With r2SCAN+U, we obtain for UTaO4 (#166) a formation energy from the elements of -3.16 eV atom⁻¹.
With LAK, we obtain for CoNiGeSi (#4) (+1.6% biaxial strain in the (001) plane) a near-Fermi-level density of states (DOS, window half-width ≈ 0.2 eV) of 0.457 states/eV per atom.
With hybrid DFT (HSE06), we obtain for Li3PO2F4 (#40) a theoretical band gap E_g of 8.33 eV.
With PET-OMat-S (machine-learned potential), we obtain for GaYN2 (#115) a lowest optical-branch frequency at the BZ center (negative for an imaginary mode) of 160.7 cm⁻¹, an average lattice thermal conductivity at 300 K of 22.74 W/mK, a κ_lat ⊥ c at 300 K of 27.24 W/mK, a κ_L along the c axis at 300 K of 13.73 W/mK and an orientation-averaged phonon thermal conductivity at 300 K for isotopically pure material of 22.98 W/mK.
Calculations on the (10-10) face of Sc2InGaO6 (#164) (11.7 Å film) with WC yield a surface electron affinity of 3.39 eV.
Calculations on MgZnSSe (#25) (+1.6% biaxial strain in the (010) plane) with PW91 yield a conduction-band effective mass of 0.17 m0.
With DFT (r2SCAN), we obtain for LiSbS2 (#15) an ε_inf of 10.67.
Calculations on F substituting for O (next to 2 Ge and 1 Si) in GeSiO4 (Cmmm) (1 in 16) with DFT (r2SCAN) yield a unit cell dimension a of 6.174 Å, a b-axis lattice constant of 6.160 Å, a c of 2.802 Å, a mean dopant-site bond length (CN = 3) of 2.004 Å and a ΔV/V (per-atom volumes) of 3.857 %.